Simulation summary

crystal & symmetry & case & functional & result \\
\hline
Ga4 Pd3 Pt1 & R3 & - & DFT-r2SCAN & 15 component of the elastic stiffness tensor in Voigt notation 0.9 GPa \\
Al2 O9 Sr3 Zr1 & P$\bar{3}$m1 & - & DFT-r2SCAN & ε$_{2}$ at 0.5 eV excluding the intraband (Drude) term 20; ε$_{2}$ at 0.75 eV excluding the intraband (Drude) term 4.7; ε$_{2}$ at 1 eV excluding the intraband (Drude) term 1.1; ε$_{2}$ at 1.25 eV excluding the intraband (Drude) term 0.61; ε$_{2}$ at 1.5 eV excluding the intraband (Drude) term 0.61; ε$_{2}$ at 2 eV excluding the intraband (Drude) term 0.45 \\
In3 Ni2 Y1 & P6/mmm & - & DFT-r2SCAN & lightness (L*) 75; CIELAB a* -4; CIELAB yellow-blue coordinate b* -1; CIELAB chroma 4 \\
Se5 Tb2 Zr1 & Pnma & - & r²SCAN shifted to the HSE06 gap & RI at 589 nm (along a) 3.45; refractive index at 589 nm for light polarized along b 3.63; refractive index n$_{c}$ at 589 nm 3.44 \\
Co3 Ru3 Ta2 & Pmmm & - & DFT-r2SCAN & DOS at the Fermi level (SOC included) 0.83 per eV per atom; E$_{coh}$ (SOC) 6.06 eV/atom \\
Ge2 In3 Ir1 La3 & P$\bar{6}$2m & - & DFT-r2SCAN & wavelength of the dip in reflectivity 580 nm; reflectance at the local minimum of the reflection spectrum 48 % \\
C6H10Cl4N4Sn & P-1 & at 4 GPa & DFT (LDA) & theoretical direct gap E$_{g}$,dir 1.374 eV \\
Hf3 N6 V1 Zr2 & P3m1 & - & HISS & cell volume per atom 11.2 Å³/atom \\
ordered Ga$_{0.875}$Al$_{0.125}$Sb & F$\bar{4}$3m & - & DFT-r2SCAN & slope of the VB edge energy vs. temperature at T = 300 K in a fixed cell 0.14 meV/K; fixed-lattice zero-point renormalisation of the valence band edge 14 meV; VB edge energy shift ΔE$_{v}$ at 300 K excluding lattice expansion 45 meV \\
As1 Ni1 Zr1 & P$\bar{6}$m2 & - & DFT-r2SCAN & ħω_p 4.19 eV; Fermi velocity v$_{F}$ (rms) 4.05 ×10⁵ m/s; ρλ 12.1 ×10⁻¹⁶ Ω m²; smallest principal plasma frequency 4.01 eV; largest principal plasma frequency 4.52 eV; ρ$_{0λ}$ along the best axis 9.75 ×10⁻¹⁶ Ω m² \\
O1 Se2 Si1 Sr1 & P2$_{1}$2$_{1}$2$_{1}$ & - & DFT-r2SCAN & formation enthalpy -2.04 eV/atom \\
Cd1 S1 Se1 Zn1 & P3m1 & -2.4% biaxial strain parallel to (0001) & DFT (LDA) & cell volume per atom 21.9 Å³/atom \\